{"formula": "Hf2ZrNi9 intermetallic", "sg": "P-3m1", "case": "(0001) surface, spin polarisation off", "xc": "DFT-PBEsol", "WF [eV]": 4.74}
{"formula": "EuRu2Si2", "sg": "I4/mmm", "case": "(101) surface, ending in Ru over Si", "xc": "DFT-r2SCAN", "WF [eV]": 4.45}
{"formula": "Mn4Pt2Zn2C", "sg": "P4/mmm", "case": "(112) surface", "xc": "DFT-r2SCAN", "WF [eV]": 4.58}
{"formula": "La2NiGa10", "sg": "I4/mmm", "case": "(001) surface, ending in Ga over 2 Ga and Ga", "xc": "DFT-r2SCAN", "WF [eV]": 4.39}
{"formula": "lanthanum yttrium silicide (La2Y3Si4)", "sg": "P21/c", "case": "(100) surface, top layer Si, then La", "xc": "DFT-r2SCAN", "WF [eV]": 4.08}
{"formula": "Ba2Mn3As2O2(001)", "sg": "I4/mmm", "case": "top layer a half layer of Ba, then MnO2", "xc": "DFT-r2SCAN", "WF [eV]": 2.00}
{"formula": "magnesium manganese oxide (MgMn2O8)", "case": "tungsten-for-manganese substitution (W_Mn) in a sheet, 1-in-6 replacement", "xc": "DFT-r2SCAN", "remark": "doubtful: the run may have ended in a false, metastable or unconverged electronic or spin state", "WF [eV]": 8.73}
{"formula": "L21 Ni2CuSn(111)", "case": "top layer Ni, then Sn", "xc": "DFT-r2SCAN", "WF [eV]": 4.49}
{"formula": "Zr3Cr2Ga6 intermetallic", "sg": "Pmmn", "case": "(010) surface, top layer ZrGa4, then Ga", "xc": "DFT-r2SCAN", "WF [eV]": 4.34}
{"formula": "AuCu5Sn6 intermetallic", "sg": "P-31m", "case": "(11-20) surface, 3.6 Å slab", "xc": "DFT-HSE06", "WF [eV]": 4.33}
{"formula": "LaAuCu2 intermetallic", "sg": "R3m", "case": "(11-20) surface, 4.3 Å slab", "xc": "optPBE-vdW", "WF [eV]": 4.04}
{"formula": "HfTaCr4", "sg": "F-43m", "case": "(100) surface, ending in 2 Cr over Ta", "xc": "DFT-r2SCAN", "WF [eV]": 3.99}
{"formula": "barium indium germanide (BaIn2Ge2)", "sg": "P-3m1", "case": "(20-21) surface", "xc": "DFT-PBEsol", "WF [eV]": 3.05}
{"formula": "Mg5In3 intermetallic", "sg": "Fmmm", "case": "(001) surface, top layer a half layer of MgIn, then 2 Mg", "xc": "DFT-r2SCAN", "WF [eV]": 3.69}
{"formula": "NaIn2Ga intermetallic", "sg": "Pnma", "case": "(100) surface", "xc": "r2SCAN+rVV10", "WF [eV]": 3.16}
{"formula": "BaPd2Al2 intermetallic", "sg": "P4/nmm", "case": "(112) surface", "xc": "DFT-r2SCAN", "WF [eV]": 3.01}
{"formula": "NbMoMn4InSn(112)", "sg": "P4/mmm", "xc": "DFT-r2SCAN", "WF [eV]": 4.42}
{"formula": "barium iridium oxide (Ba2IrO6)", "sg": "P63mc", "case": "(10-11) surface, top layer Ba, then O", "xc": "DFT-r2SCAN", "WF [eV]": 4.05}
{"formula": "aluminum hafnium nitride (Al2Hf5N3)", "sg": "R-3m", "case": "(01-15) surface", "xc": "DFT-r2SCAN", "WF [eV]": 3.67}
{"formula": "CuAl6 intermetallic", "sg": "I4/mmm", "case": "(101) surface, 8.4 Å slab", "xc": "DFT-r2SCAN", "WF [eV]": 3.91}
{"formula": "ZrTiPd intermetallic", "sg": "I4mm", "case": "(100) surface, 7.9 Å slab", "xc": "optPBE-vdW", "WF [eV]": 3.93}
{"formula": "NbAu intermetallic", "sg": "P4/nmm", "case": "(001) surface", "xc": "DFT-r2SCAN", "WF [eV]": 4.80}
{"formula": "LaYZn2In2 intermetallic", "sg": "P-3m1", "case": "(11-20) surface, 9.3 Å slab", "xc": "AM05", "WF [eV]": 3.18}
{"formula": "cubic Pu3Ga(111)", "case": "5.1 Å slab", "xc": "PBEsol+SOC", "remark": "not the ground state", "WF [eV]": 3.31}
{"formula": "WIr3 intermetallic", "case": "(100)-oriented slab, film thickness ca. 9 Å, {0001} surface in the underlying hexagonal setting, Rh substitution at the outermost Ir positions", "xc": "DFT-r2SCAN", "WF [eV]": 5.11}
{"formula": "LuHCl", "sg": "R-3m", "case": "nanosheet, thickness of 3 layers", "xc": "rVV10", "WF [eV]": 3.35}
{"formula": "CuNiO2", "sg": "C2/m", "case": "(100) surface, 9.7 Å film", "xc": "TASK", "remark": "doubtful", "WF [eV]": 4.15}
{"formula": "titanium tin oxide (Ti6Sn2O)", "sg": "P-3m1", "case": "(0001) surface, top layer O, then Sn", "xc": "DFT-r2SCAN", "WF [eV]": 4.30}
{"formula": "La6P2Te3S", "sg": "C2/m", "case": "(100) surface, ending in La over PTe, La, La and TeS", "xc": "r2SCAN+rVV10", "WF [eV]": 2.88}
{"formula": "Ag2CdSnTe3S(010)", "sg": "Cm", "case": "top layer Ag, then 2 Te", "xc": "r2SCAN+rVV10", "WF [eV]": 5.43}
{"formula": "neodymium rhodium carbide (NdRh3C)", "sg": "Pm-3m", "case": "(111) surface, top layer NdRh3, then C", "xc": "DFT-r2SCAN", "WF [eV]": 4.01}
{"formula": "CuScAs2O7", "sg": "C2", "case": "(001) surface, ending in half a plane of O over As", "xc": "DFT-r2SCAN", "WF [eV]": 6.85}